Crystal & Symmetry & Functional & Result \\
\hline
MgPd2 & C2/m & r²SCAN & field gradient Vzz (Mg) 0.34 ×10²¹ V/m²; field gradient's asymmetry (Mg) 0.43; quadrupole coupling size (Mg) 1.62 MHz; highest NQR line (Mg) 0.471 MHz \\
Pnma SrZnO2(100) on P-6c2 BaTiSi3O9(0001) & - & r²SCAN+rVV10 with HSE06 band edges & valence offset (film less substrate) 1.56 eV; conduction offset (film less substrate) 0.35 eV \\
Cs2Au2P2S6 & C2/m & r²SCAN+rVV10 & energy above hull 0.0 meV/atom; cohesive energy 3.62 eV/atom; density 4.67 g/cm³; formation energy with spin-orbit coupling -0.722 eV/atom \\
Y3AuO & Cmcm, no. 63 & r²SCAN & states at the Fermi level per eV per atom of its element (Y 4d) 1.05; states at the Fermi level per eV per atom of its element (Au 5d) 0.11; states at the Fermi level per eV per atom of its element (O 2p) 0.036 \\